First-principles data

We ran DFT-PBEsol on K2LiBi (Cmcm) and found that its directional harmonic mean hole mass ⟨1/mh*⟩⁻¹ is 1.388 m0, its polycrystalline shear modulus in the Voigt-Reuss-Hill approximation is 8.19 GPa, its aggregate Young's modulus Y (VRH) is 20.56 GPa, its frequency of the highest optical mode at Γ in the computed cell is 418.9 cm⁻¹, its isotropic Poisson ratio (VRH) is 0.255 and its longitudinal acoustic velocity (polycrystalline average) is 2.726 km/s.

When Sr₂BiAsO₂Te₃ (Cm) is calculated with DFT-PBEsol, the directional harmonic mean hole mass ⟨1/mh*⟩⁻¹ is 0.238 m0.

When KTlCu₂Br₄ (I222) is calculated with DFT-r2SCAN, the directional harmonic mean hole mass ⟨1/mh*⟩⁻¹ is 2.094 m0 and the frequency of the highest optical mode at Γ in the computed cell is 299.4 cm⁻¹.

We ran BLYP on Pb₂NbIrO₆ (Fm3̄m) (remark: doubtful) and found that its directional harmonic mean hole mass ⟨1/mh*⟩⁻¹ is 1.766 m0.

When LaYAl₂O₆ (Imm2) (pressure: 3 GPa) is calculated with rev-vdW-DF2 (remark: doubtful), the directional harmonic mean hole mass ⟨1/mh*⟩⁻¹ is 1.036 m0.

We ran AM05 on Lu₄Se₅S (Pm) and found that its directional harmonic mean hole mass ⟨1/mh*⟩⁻¹ is 0.664 m0.

We ran DFT (LDA) on PbZn₃Se₂Te₂ (Amm2) and found that its directional harmonic mean hole mass ⟨1/mh*⟩⁻¹ is 0.488 m0.

When AgZnSH (R-3m) is calculated with r2SCAN+D3(BJ)-ATM+SOC, the directional harmonic mean hole mass ⟨1/mh*⟩⁻¹ is 0.552 m0.

When CsAg₃Br₄ (Pm3̄m) is calculated with DFT-r2SCAN, the directional harmonic mean hole mass ⟨1/mh*⟩⁻¹ is 0.838 m0.

When Ag₃AsSe₄ (Pmn2₁) is calculated with HLE17 (remark: doubtful), the directional harmonic mean hole mass ⟨1/mh*⟩⁻¹ is 1.792 m0.

When Cd2Hg2ZnS5 (R3m) is calculated with DFT-r2SCAN, the directional harmonic mean hole mass ⟨1/mh*⟩⁻¹ is 0.257 m0.

We ran rVV10 on C₄Se₆ (P2₁/c) and found that its directional harmonic mean hole mass ⟨1/mh*⟩⁻¹ is 1.196 m0.